DFT results

Crystal	Symmetry	System	Functional	Remark	Surface IP [eV]
SrThCl6	R-3, No. 148	(10-10) surface plane, 7.8 Å film	HSE06	-	8.81
Cs2P3	Fmmm	(001) surface, ending in half a plane of Cs over P, from the bulk band edges	HSE06	The ionisation energy lies outside the usual range, so it may be wrong	1.57
Al2SiSe	I-42d	(110) surface	r²SCAN	-	5.31
NdFeO3	Pnma	(100) surface, ending in 2 O over Nd, from the bulk band edges	r2SCAN+U	4f levels left out	6.14
ordered GaAs0.25P0.75	P-43m, No. 215	(100) surface plane, terminated by a half-occupied layer of AsP over 2 Ga, from the bulk band edges	r²SCAN	-	5.47
Cd5SeTe4	Imm2	(100) surface, 9.1 Å film	HISS	-	6.15
Ac2Si2O7	P21/c, No. 14	(10-1) surface plane	r²SCAN	-	6.45
InGeSe3	P-31m, No. 162	(10-13) surface plane, terminated by Se over Se, Ge (out of GeSe), Se (out of GeSe), In, Se and Se, from the bulk band edges	r2SCAN+rVV10	-	5.99
HNiOCl	R3m, No. 160	(010) surface plane, 8.1 Å film	HSE06	-	7.50
Pr2O2Te	I4/mmm, No. 139	(103) surface plane, terminated by O over Pr2Te, from the bulk band edges	r²SCAN	4f levels left out	4.34